| Formula | Space group | Theory | ρ [g/cc] | Energy above the convex hull of competing phases [meV per atom] | experimental value |
|---|---|---|---|---|---|
| V2O3 | P-1, #2 | r²SCAN+U | 4.79 | 22 | V2O3 (R-3c): density 4.87 g/cm³ (293 K) |